First-principles data

## SrAl2O4 (P21/m)
HSE06 results
Debye temperature ΘD from the average sound velocity: 662.9 K

## wurtz-stannite Ag2ZnSiS4, Al-for-Zn substitution
HSE06 results
ε(0/+) − Ev: 2.50 eV
donor ionization energy (0/+): 0.04 eV

## LaGaOTe2 (Pca21)
r2SCANh results
calculated band-gap energy: 1.12 eV

## MgGeP (P-3m1, trigonal)
r2SCAN results
Ge 4s PDOS at EF (states/eV/Ge atom): 0.007
Ge 4p PDOS at EF (states/eV/Ge atom): 0.071
P 3p PDOS at EF (states/eV/P atom): 0.084